Compound & Space group & System & Theory & Result \\
\hline
C$_{10}$H$_{24}$N$_{2}$NiO$_{6}$ & C2 & P = 4 GPa & PBEsol+DMFT & largest long-lived d-shell local moment in the paramagnetic state 1.848 μB; largest instantaneous d-electron local moment 1.890 μB \\
Zr$_{4}$C$_{3}$ & C2/m & - & r2SCAN & volume 14.9 Å3/atom \\